DFT results

We ran r2SCAN with hybrid band edges on a-Si0.8Al0.2O1.9 deposited on single-layer MoSe2 (remark: a learned potential made the glass; this method failed its lab check) and found that its conduction-band offset (insulator minus the semiconductor) is 2.297 eV and its valence-band offset (semiconductor minus the insulator) is 4.881 eV.
We ran r2SCAN meta-GGA on TcMo7 (Im-3m) and found that its computed band gap is 0.00 eV.
We ran r2SCAN+rVV10 on UCuNaTe3 (Cmcm) and found that its hull distance is 0.0 meV atom⁻¹, its cohesive energy is 3.97 eV per atom, its ρ is 6.74 g/cm3 and its energy of formation including the spin-orbit interaction is -0.840 eV per atom.
When V2FeS4 (C2/m) is calculated with r2SCAN meta-GGA, the spin polarisation at the Fermi level is -100 %.
When In4Ni2Pt (R-3m) (+1.5% uniaxial strain along [0001]) is calculated with r2SCAN meta-GGA, the electronic density of states near the Fermi level (within about 0.2 eV) is 0.515 states/eV per atom, the total energy per atom referenced to zero strain is 0.566 meV atom⁻¹ and the σ_uniaxial (tensile > 0) is 0.660 GPa.
We ran r2SCAN meta-GGA on ordered Rb1.5Na0.5ZnH4 (P-3m1) and found that its Zn quadrupolar coupling magnitude is 10.6 MHz and its highest Zn NQR frequency is 3.17 MHz.
When Mg2InN (R-3m) is calculated with SevenNet-l3i5 (machine-learned potential), the lowest optical-branch frequency at the BZ center (negative for an imaginary mode) is 47.86 cm^-1.
When C8H5LiO4 (P21/c) is calculated with r2SCAN+rVV10 shifted to the HSE06 gap, the refractive index at 589 nm at 40° to the c axis is 1.51, the refractive index at 589 nm in a direction 39° from the a axis is 2.00 and the index of refraction along b at a wavelength of 589 nm is 2.01.
When HfMn2CaO6 (R3) is calculated with HSE06 hybrid DFT, the max. abs. magnetic moment per Mn atom (within atomic spheres) is 4.09 μB.
We ran AMSET (on r2SCAN's bands) on YAlSe3 (Pm) and found that its μ_n (photodiode) is 14.6 cm² V⁻¹ s⁻¹ and its mobility μ_p of holes in the photodiode material is 5.3 cm² V⁻¹ s⁻¹.
We ran r2SCAN meta-GGA on Sr2MgAg4Al3 (P-4m2) and found that its distance between the nearest silver and aluminum atoms is 2.62 Å, its distance between the nearest magnesium and silver atoms is 2.74 Å and its distance between the nearest strontium and silver atoms is 3.48 Å.
When I41/amd TiO2(112) covered by Ibam SiS2(010) is calculated with r2SCAN+rVV10, the work of separation (WoS) is 0.26 J/m2, the closest atomic contact across the interface is 2.95 Å and the interfacial dipole shift is -0.50 eV.
When TaCs2Br4F2 (C2/m) is calculated with r2SCAN+rVV10, the splitting between the top valence band and the next same-spin band is 2.16 eV.
When a neutral silver-on-gold antisite defect (next to 6 Ba and 1 Pd) in AgAu2PdBa6 (R3) (30-atom cell, from the pure elements) is calculated with MACE-MPA-0 (machine-learned potential), the E_form is 1.06 eV.
When Pna21 MgSiN2(010) covered by P-43m Cu3VS4(110) is calculated with r2SCAN+rVV10, the closest atomic contact across the interface is 1.87 Å.
We ran HSE06 hybrid DFT on an aluminum-on-calcium antisite defect in Al2CaSiO6 (Cc) and found that its (+/0) level relative to the valence band maximum is 4.93 eV, its donor ionization energy (+/0) is 1.71 eV, its acceptor ionization energy (0/−) is 5.59 eV and its (0/−) level's depth below the conduction band minimum is 1.06 eV.
When BaSr3Si2 (Pmc21) is calculated with r2SCAN meta-GGA, the heat of formation is -0.47 eV per atom.
When SrGeTeO6 (P-31c) is calculated with r2SCAN meta-GGA, the effective mass of electrons is 0.49 mₑ.
We ran HSE06 hybrid DFT on LiAlGe (F-43m) and found that its computed minimum direct band gap is 2.15 eV and its computed SOC-corrected band gap is 0.35 eV.
We ran r2SCAN meta-GGA on CdCoKH6 (P312) and found that its computed minimum direct band gap is 2.24 eV.
When bcc Cr is calculated with HSEsol (remark: in its own antiferromagnetic order), the net magnetic moment μ is 0.00 μB/atom.
When Na3PmTb2Se6 (C2/m) is calculated with r2SCAN+rVV10, the heat of formation is -1.99 eV per atom.
When an aluminum atom occupying a lanthanum lattice site adjacent to a nitrogen atom occupying an oxygen lattice site in hexagonal La2O3 is calculated with PBE0, the (4+/2+) level relative to the valence band maximum is 2.31 eV and the (2+/−) level relative to the valence band maximum is 2.69 eV.
We ran r2SCAN meta-GGA on CoCa2LiN2 (P42/mnm) and found that its effective mass of electrons is 1.30 mₑ.